compound, space group, theory, result
LaAuZnAl2, I-4m2, r2SCAN, reflectance (450 nm) 57 %; reflectance (550 nm) 55 %; reflectance (633 nm) 51 %; reflectance (650 nm) 49 %
TaGe2/ZnSe(001) interface, -, r2SCAN, interface energy 0.96 J/m²
C4Br4S3, P-1, HSE06+D3, calculated smallest direct gap 2.781 eV
NiRh4Zn2Ge, P4/mmm, r2SCAN, plasma frequency 4.05 eV; rms Fermi velocity 5.62 ×10⁵ m/s; resistivity times mean free path 20.6 ×10⁻¹⁶ Ω m²; lowest plasma frequency 3.94 eV; highest plasma frequency 4.11 eV; resistivity times mean free path along best axis 19.2 ×10⁻¹⁶ Ω m²
LaPtAg, Cmcm, r2SCAN, nearest neighbours (Pt–Pt) 2.82 Å; nearest neighbours (Pt–Ag) 2.85 Å; nearest neighbours (La–Pt) 2.96 Å
La3RhAg, P-1, r2SCAN, "electrons per atom (filled shells, La 5d) 2.2; band centre from the Fermi level (filled shells, La 5d) -1.65 eV; electrons per atom (filled shells, La 4f) 0.2; band centre from the Fermi level (filled shells, La 4f) -1.84 eV; electrons per atom (filled shells, Rh 4d) 8.2; band centre from the Fermi level (filled shells, Rh 4d) -2.86 eV"
TaCrP4, Cm, r2SCAN, mean Bader basin volume (Ta) 12.2 Å³; mean Bader basin volume (Cr) 9.3 Å³; mean Bader basin volume (P) 16.6 Å³
Rb2Li14Pd3O14, Immm, r2SCAN, energy above hull 7 meV/atom; cohesive energy 3.91 eV/atom; density 4.09 g/cm³